{"compound": "Ti5Co6Ta", "space_group": "Cmmm", "method": "PET-OMat-S (machine-learned potential)", "volume of the unit cell (24 atoms) [Å³]": 324.5, "volume per atom [Å³]": 13.52}
{"compound": "boron nitride (BN)", "space_group": "P-6m2", "method": "GFN1-xTB (tight binding)", "volume of the unit cell [Å³]": 37.03, "number of atoms in the cell": 4}
{"compound": "ZnGa", "space_group": "Fmm2", "method": "PET-MAD-S 1.6 (machine-learned potential)", "volume of the unit cell (8 atoms) [Å³]": 138.6, "volume per atom [Å³]": 17.32}
{"compound": "Cs2TeCl4I2", "space_group": "I4/mmm", "method": "DFT (r2SCAN)", "volume of the unit cell (Z = 2) [Å³]": 679.7}